First-principles data

* orthorhombic lithium titanosilicate (space group #62): PBE0 net magnetic moment 0.00 μB/formula unit
* hexagonal EuScNbB6 (space group #183): DFT (r2SCAN) net magnetic moment 0.00 μB/formula unit
* Ge31MoAsTe7Se24 (space group Cm): r2SCAN+rVV10 (remark: the magnetic order is undecided) net magnetic moment 3.00 μB/formula unit
* TiMnSe4 (space group C2/m): DFT-LDA net magnetic moment 2.74 μB/formula unit